Simulation summary

At the PET-OMat-S (machine-learned potential) level, a sheet of WReSeS3 shows an E_form of -0.6 eV/atom.
According to r2SCAN+SOC, holes in Hf3SiO8 in P-43m (remark: The holes are so heavy that they may hop rather than move in bands, which the calculation assumes) has a Seebeck coefficient α for a doping density of 1e+18/cm³ at 300 K of 860 uV/K, a Seebeck coefficient α for a doping density of 1e+19/cm³ at 300 K of 661 uV/K, a Seebeck coefficient α for a doping density of 1e+20/cm³ at 300 K of 463 uV/K and a Seebeck coefficient α for a doping density of 1e+21/cm³ at 300 K of 265 uV/K.
According to DFT-r2SCAN, Mg13Ag3 in P-6m2 (remark: metallic, and in good metals electrons carry most of the heat) has a B/G of 1.62, a vl of 5.24 km s⁻¹, a shear-wave speed cs of 3.05 km s⁻¹, an average sound velocity of 3.38 km s⁻¹, a Debye temperature θD of 368 K and a minimum lattice thermal conductivity κ_min of 0.84 W/mK.
According to DFT-r2SCAN, MgNi in Fd-3m, No. 227 has an E_form of -0.1 eV/atom.
According to DFT-r2SCAN, a neutral missing vanadium atom (Va_V) (4-fold site) in V3Mn2Al2 in R-3m, No. 166 (28-atom supercell) (remark: doubtful: the result may have an error that comes from the set-up or the analysis) has an average outward displacement of the defect's nearest neighbors of -0.107 Å.
According to r2SCAN with HSE06 band edges, a missing Cu atom (v_Cu) in CuAlGeS4 in I-4, No. 82 has a (0/-) level relative to the valence band maximum of 0.24 eV.
According to r2SCAN with HSE06 band edges, Si (110) contacted by Zr5Si3, with Sr segregation (remark: this method failed its lab check) has an n-type barrier height of 0.41 eV and a p-type barrier height of 0.71 eV.
According to SCAN+rVV10, a (100)-oriented HfTaSi surface in P4/nmm, No. 129 (5.7 Å slab) has a mean density of states in a window of roughly ±0.2 eV centred on EF of 0.942 states/eV per atom.